Simulation summary

When Fe3TeO8 [P2, No. 3] is calculated with r²SCAN+SOC, the spin magnetisation is 0.37 T. We ran r²SCAN+SOC on ScCoNi2Ga4 [R-3m, No. 166] and found that its spin magnetisation is 0.14 T. When Fe(SeO3)2 [P2_1/c, No. 14] is calculated with r²SCAN+SOC, the spin magnetisation is 0.35 T. We ran r²SCAN+SOC on MgTi4Te8 [R-3m, No. 166] and found that its spin magnetisation is 0.07 T. We ran r²SCAN+SOC on TiFe2Al5 [I4/mmm, No. 139] and found that its spin magnetisation is 0.46 T. We ran r²SCAN+SOC on Ni8Au [I4/mmm, No. 139] and found that its spin magnetisation is 0.65 T. We ran r²SCAN+SOC on L10 NiCu and found that its spin magnetisation is 0.20 T. We ran r²SCAN+SOC on NbNi2Pt8 [C2/m] and found that its spin magnetisation is 0.20 T. We ran r²SCAN+SOC on palladium and found that its spin magnetisation is 0.37 T. We ran r²SCAN+SOC on Hf5FeCo4 [P4/mmm] and found that its spin magnetisation is 0.30 T. When Fe4Ni7Zn [P-1, No. 2] is calculated with r²SCAN+SOC, the spin magnetisation is 1.39 T. When Cr3GaC2 [P63/mmc] is calculated with r²SCAN+SOC, the spin magnetisation is 0.41 T. We ran r²SCAN+SOC on MnCoZnGa [I-42m, No. 121] and found that its spin magnetisation is 0.91 T. When MgZr2Ni9 [P4/mmm] is calculated with r²SCAN+SOC, the spin magnetisation is 0.09 T. We ran r²SCAN+SOC on CaMn2HfO6 [R3, No. 146] and found that its spin magnetisation is 0.80 T. When TaNiRhGa [I-4m2, No. 119] is calculated with r²SCAN+SOC, the spin magnetisation is 0.21 T. We ran r²SCAN+SOC on Ti5Fe4In [P4/mmm, No. 123] and found that its spin magnetisation is 0.14 T.